Simulation summary

Compound & Space group & System & Method & Remark & Result & lab value \\
\hline
RhIn2Cu3O6 & No. 12 & - & PBEsol & doubtful & mean electronic relative permittivity 7.170; long-wavelength refractive index (mean over directions) 2.678 & - \\
K2TP & No. 14 & - & r2SCAN+rVV10 & - & energy above hull 122 meV/atom; cohesive energy 5.43 eV/atom; density 1.91 g/cm³ & - \\
CsHgAsSe3 & P21/c & - & r2SCAN+rVV10 shifted to the HSE06 gap & - & refractive index at 589 nm (along b) 2.68; refractive index at 589 nm (nearly perpendicular to the ab plane) 2.92; refractive index at 589 nm (at 7° from a) 2.93 & - \\
ReTeS & No. 216 & - & r2SCAN + spin-orbit coupling & The undoped crystal's own electrons and holes change the coefficient by 10 μV/K or more up to 10¹⁹ per cm³ at 300 K, up to 10¹⁹ at 600 K and up to 10²⁰ at 900 K, and the second set's often at heavier doping and lower temperature too. Those values hang on the gap, and on giving electrons and holes the same relaxation time. r2SCAN usually makes a gap too narrow. HSE06 gives these bands a gap of 0.43 eV & undoped carriers of each sign (300 K) 1.6e+18 per cm³; undoped carriers of each sign (600 K) 1.8e+19 per cm³; undoped carriers of each sign (900 K) 6.3e+19 per cm³ & - \\
TcAgCsF6 & No. 163 & - & r2SCAN & - & field gradient Vzz (Tc) 0.76 ×10²¹ V/m²; field gradient's asymmetry (Tc) 0.00; quadrupole coupling size (Tc) 2.36 MHz; highest NQR line (Tc) 0.393 MHz; field gradient Vzz (F) 9.85 ×10²¹ V/m²; field gradient's asymmetry (F) 0.30 & - \\
Ca3O2 & P4/nmm & - & r2SCAN & the magnetic order is undecided & largest atomic moment 0.05 μB; magnetisation 0.01 T; size of the spin polarisation at Fermi level 8 % & - \\
TmHO & R-3m & - & r2SCAN & - & lattice thermal conductivity in its best direction at 300 K by the Boltzmann equation in r2SCAN 20.90 W/(m K) & - \\
CaFeOSe & Pnma & - & r2SCAN & - & nearest neighbours (Fe–O) 1.89 Å; nearest neighbours (Ca–O) 2.32 Å; nearest neighbours (Fe–Se) 2.57 Å & - \\
In3Cu2Ca & No. 63 & - & r2SCAN & - & states at the Fermi level per eV per atom of its element (Ca 3d) 0.22; states at the Fermi level per eV per atom of its element (Cu 3d) 0.063; states at the Fermi level per eV per atom of its element (In 5s) 0.024; states at the Fermi level per eV per atom of its element (In 5p) 0.23 & - \\
PtTiS4 & No. 10 & - & r2SCAN+D3(BJ) & - & volume 19.1 Å³ per atom & - \\
AlMn2O6 & - & (10-10)-oriented slab, about 8 Å thick (on the ordered crystal's own axes), with Fe for the outermost Mn & r2SCAN & - & density of states within about 0.2 eV of the Fermi level 0.434 states/eV per atom; spin polarisation near the Fermi level 99.97 %; largest spin moment on one atom 2.657 μB & - \\
PtCo3Mo2 & No. 187 & - & r2SCAN & - & volume 13.3 Å³ per atom & - \\
C8H12I2 & No. 15 & - & HSE06 & - & theoretical least direct gap 4.20 eV; theoretical band gap with spin-orbit coupling 4.01 eV; theoretical least direct gap with spin-orbit coupling 4.10 eV & - \\
AgPdZrMg & No. 216 & - & r2SCAN+SOC & - & density of states within about 0.2 eV of the Fermi level 0.731 states/eV per atom; mean Fermi velocity 4.218 10⁵ m/s & - \\
SrAlON & Pca21 & - & r2SCAN & - & powder d 1.60 pm/V; largest d with pump and harmonic polarised alike 3.57 pm/V; Miller ratio 0.069 pm/V & - \\
Pt6Cu5Sn & Cmmm & - & r2SCAN & - & formation energy -0.26 eV per atom & - \\
aluminium nitride & - & +1% uniaxial strain along [0001] & MGGAC & - & theoretical band gap 5.46 eV & unstrained AlN (wurtzite, P63mc): band gap = 6.2 eV (300 K, direct) \\
CaNi2O5 & No. 59 & - & r2SCAN+U & - & net magnetic moment 0.00 μB per atom & - \\
Pb4O(BO3)(PO4) & P21/c & Cl on O's site, site 4e at 0.21 0.72 0.16 & r2SCAN with HSE06 band edges & further charges may be stable & transition level above valence band (+1/-1) 2.83 eV; transition level below conduction band (+1/-1) 1.08 eV & - \\
Zn2Ag4Mg2Ba3 & No. 164 & - & r2SCAN & - & bulk modulus 33 GPa & - \\
ZnNiSr2 & No. 160 & - & r2SCAN+rVV10 & - & shear modulus 10.6 GPa; Young's modulus 27.9 GPa; Poisson ratio 0.32; density 4.04 g/cm³; hydrostatic bulk modulus 24.9 GPa; universal anisotropy index 1.8 & - \\
BiTmCl6 & No. 5 & - & r2SCAN+rVV10 & - & hole density of states mass 6.8 m_e; effective density of valence states at 300 K 4.5e+20 per cm³; distance to the next valence band 0.41 eV & - \\
CrFe2O5 & No. 63 & - & HSE06 & - & theoretical band gap 2.12 eV & - \\
Ti5NbPt2 & P-4m2 & - & r2SCAN & - & states at the Fermi level per eV per atom of its element (Ti 3d) 0.71; states at the Fermi level per eV per atom of its element (Nb 4d) 0.71; states at the Fermi level per eV per atom of its element (Pt 5d) 0.19 & - \\
Al2O3 & - & Ni migration by the interstitial mechanism, corundum, charge +2, unpaired electrons: 2 & r2SCAN & By the program's test, r2SCAN's top is a crossing of two electronic states, and not a smooth saddle; this method missed its lab check & migration barrier (in all three dimensions) 3.44 eV & - \\
Zn3MgS2Te2 & No. 5 & - & PBEsol & - & longitudinal speed of sound in a polycrystal 4.375 km/s; transverse speed of sound in a polycrystal 2.253 km/s; elastic Debye temperature 259.8 K & - \\
Ti8Gd7O26 & No. 1 & - & r2SCAN+U & - & volume 13.0 Å³ per atom & - \\
InLa2Sb4 & No. 115 & - & r2SCAN+rVV10 & - & colour CIELAB (L*) 73; colour CIELAB (a*) -3; colour CIELAB (b*) -5; colour CIELAB (C*) 5 & - \\
Ga2In2SbAs3 & No. 160 & - & r2SCAN & - & formation energy -0.35 eV per atom & - \\
Sc3IrIn3Si2 & P-62m & - & r2SCAN & - & field gradient Vzz (Sc) -1.67 ×10²¹ V/m²; field gradient's asymmetry (Sc) 0.63; quadrupole coupling size (Sc) 8.89 MHz; highest NQR line (Sc) 1.83 MHz; field gradient Vzz (In) -13.1 ×10²¹ V/m²; field gradient's asymmetry (In) 0.49 & - \\
Al3WTi2 & No. 166 & - & HSE06 & - & volume 16.1 Å³ per atom & - \\
AgAsO2 & No. 5 & - & r2SCAN & - & bulk modulus 48 GPa & - \\